First-principles data

La2Rh3Si5 [Ibam] by r²SCAN, quasi-harmonic to first order, at constant pressure, with the electrons' part, if any -> heat capacity at constant pressure at 300 K (r2SCAN) 234 J/(mol K)
Ga3InHg2Te8 [No. 81] by a learned potential, harmonic, at constant volume, on a structure that the potential relaxed and DFT didn't -> harmonic vibrational heat capacity at T = 298 K using a machine-learning force field (MLFF) 337 J/(mol K)